an ErPdHg(11-21) slab (P-62m, No. 189) (another cut) was studied in DFT-r2SCAN, where its E_surf equals 1.1 J/m².
Within r2SCAN+rVV10, SnFBr (P2_1/m, No. 11) is found to have a conduction-band effective mass of 0.36 m₀.
Nb3Fe5Co3Al (P3m1, No. 156) was studied in r2SCAN+SOC, where its orbital magnetic moment of cobalt with spins along c equals 0.069 Bohr magnetons and its Co orbital moment for magnetization along the a axis equals 0.082 Bohr magnetons.
Within r2SCAN+SOC, GaAl3Sb4 (P-43m, No. 215) (remark: The undoped crystal's own electrons and holes change the coefficient by 10 μV/K or more up to 10¹⁸ per cm³ at 900 K, and the second set's often at heavier doping and lower temperature too. Those values hang on the gap, and on giving electrons and holes the same relaxation time. r2SCAN usually makes a gap too narrow. HSE06 gives these bands a gap of 0.90 eV) is found to have a 300 K thermoelectric power (TEP) without doping of -435 μV K⁻¹, a 600 K thermoelectric power (TEP) without doping of -206 μV K⁻¹ and a 900 K thermoelectric power (TEP) without doping of -126 μV K⁻¹.